DFT results

[MS-PBEl] InZn2Sn intermetallic (#225): N(E) within ~0.2 eV of E_F = 0.426 states/eV per atom
[DFT (PBEsol)] Y3Cu4Zn2 (C2/m), (110) surface, 11.6 Å film: N(E) within ~0.2 eV of E_F = 0.725 states/eV per atom
[r2SCAN meta-GGA] Ta4Nb4Mo intermetallic (#139), (1 0 0)-oriented surface, 9.8 Å film: N(E) within ~0.2 eV of E_F = 0.919 states/eV per atom
[HSE06 hybrid DFT] scandium platinum arsenide ScPt5As (#123): N(E) within ~0.2 eV of E_F = 0.110 states/eV per atom, Voigt–Reuss–Hill shear modulus = 85.46 GPa, VRH Young's modulus = 226.2 GPa, stiffness matrix element C11 = 314.8 GPa, stiffness matrix element C12 = 173.8 GPa, stiffness matrix element C13 = 154.5 GPa
[DFT-LDA] CoNi5 intermetallic (#123): N(E) within ~0.2 eV of E_F = 1.415 states/eV per atom, degree of spin polarisation around E_F = -75.48 %, highest spin magnetic moment among all atomic sites = 1.620 μ_B
[r2SCAN meta-GGA] Cr5Ir intermetallic (#123) (remark: doubtful): N(E) within ~0.2 eV of E_F = 0.543 states/eV per atom, degree of spin polarisation around E_F = 59.27 %, highest spin magnetic moment among all atomic sites = 2.004 μ_B
[HSE06 hybrid DFT] Ag2Ca3AsP3 (#8): N(E) within ~0.2 eV of E_F = 0.344 states/eV per atom
[r2SCAN meta-GGA] SrCd2PtPb intermetallic (#107): N(E) within ~0.2 eV of E_F = 0.525 states/eV per atom
[DFT (PBEsol)] Cu2Sb-type manganese aluminum germanide(1 0 0) slab (#129), 5.8 Å film: N(E) within ~0.2 eV of E_F = 0.797 states/eV per atom, degree of spin polarisation around E_F = -22.41 %, highest spin magnetic moment among all atomic sites = 2.416 μ_B
[HSE06 hybrid DFT] tin silicide SnSi3 (#63), -0.75% biaxial strain in the (100) plane: N(E) within ~0.2 eV of E_F = 0.135 states/eV per atom
[r2SCAN meta-GGA] MgNiSb (F-43m), on the lattice of InNiSb: N(E) within ~0.2 eV of E_F = 0.527 states/eV per atom, avg. Fermi velocity v_F = 6.296 10⁵ m/s, highest spin magnetic moment among all atomic sites = 0.000 μ_B, isotropically averaged Drude plasma energy = 5.461 eV, ρ × λ (directional average) = 11.18 10⁻¹⁶ Ω m²
[PBEsol+D3] gold indium antimonide Au2In2Sb (#164), -2% biaxial strain in the (0001) plane (remark: doubtful): N(E) within ~0.2 eV of E_F = 0.371 states/eV per atom
[PBEsol+SOC] EuAg2Si2 (I4/mmm): N(E) within ~0.2 eV of E_F = 1.125 states/eV per atom, highest spin magnetic moment among all atomic sites = 6.398 μ_B, maximum on-site orbital magnetic moment (absolute value) = 0.521 μ_B
[rMGGAC] VRe2S4Se2 (#156) (remark: doubtful): N(E) within ~0.2 eV of E_F = 0.512 states/eV per atom, highest spin magnetic moment among all atomic sites = 1.064 μ_B
[HSE06 hybrid DFT] scandium hafnium nickel silicide ScHfNi4Si2 (#38): N(E) within ~0.2 eV of E_F = 0.325 states/eV per atom
[DFT-LDA] CoAl2Sn2 intermetallic (#12): N(E) within ~0.2 eV of E_F = 0.411 states/eV per atom
[r²SCAN-L] MoPtAl2 intermetallic (#123): N(E) within ~0.2 eV of E_F = 0.691 states/eV per atom, avg. Fermi velocity v_F = 3.327 10⁵ m/s
[r2SCAN meta-GGA] LaRuIn5 intermetallic (#123): N(E) within ~0.2 eV of E_F = 0.402 states/eV per atom
[HSE12s] Ti3RhNi2 (P4/mmm) (remark: doubtful: this method may have relaxed the cell to another structure than the given one): N(E) within ~0.2 eV of E_F = 0.653 states/eV per atom
[r2SCAN meta-GGA] AgCu2 intermetallic (#63): N(E) within ~0.2 eV of E_F = 0.293 states/eV per atom
[DFT (PBEsol)] cobalt molybdenum silicide CoMo2Si2 (#12): N(E) within ~0.2 eV of E_F = 0.717 states/eV per atom
[HSE06 hybrid DFT] In3NAsSb (#156), -0.5% uniaxial strain along [1-100]: N(E) within ~0.2 eV of E_F = 0.136 states/eV per atom
[PBEsol+U] BaEu4Ca intermetallic (#123): N(E) within ~0.2 eV of E_F = 1.332 states/eV per atom, degree of spin polarisation around E_F = 28.25 %, highest spin magnetic moment among all atomic sites = 6.899 μ_B
[r2SCAN meta-GGA] CdRhNiHg intermetallic (#216): N(E) within ~0.2 eV of E_F = 0.297 states/eV per atom, avg. Fermi velocity v_F = 6.096 10⁵ m/s
[r2SCAN meta-GGA] yttrium cobalt silicide YCo2Si2 (#139), (1 0 0)-oriented surface, 9.6 Å film: N(E) within ~0.2 eV of E_F = 0.682 states/eV per atom
[HSE06 hybrid DFT] L12 CdPt3, on the lattice of Pt3In (remark: doubtful): N(E) within ~0.2 eV of E_F = 0.777 states/eV per atom, avg. Fermi velocity v_F = 4.979 10⁵ m/s
[r²SCAN+SOC] BaMgPtGe2 (I-4m2), (100) surface, 6.6 Å film: N(E) within ~0.2 eV of E_F = 0.548 states/eV per atom
[SOGGA] Nb4Zn3 (P6/mmm): N(E) within ~0.2 eV of E_F = 0.530 states/eV per atom
[r²SCAN+rVV10] Y2Ni3 (Cmce): N(E) within ~0.2 eV of E_F = 0.680 states/eV per atom
[r²SCAN+rVV10] Mn2Fe (C2/c), (001) surface, 5.9 Å film (remark: doubtful): N(E) within ~0.2 eV of E_F = 1.702 states/eV per atom
[HISS] Nb3Ru4Cu intermetallic (#139), (1 0 0)-oriented surface, 8.8 Å film: N(E) within ~0.2 eV of E_F = 0.422 states/eV per atom
[SCAN+rVV10] Cu2GeSe2Te (#44): N(E) within ~0.2 eV of E_F = 0.058 states/eV per atom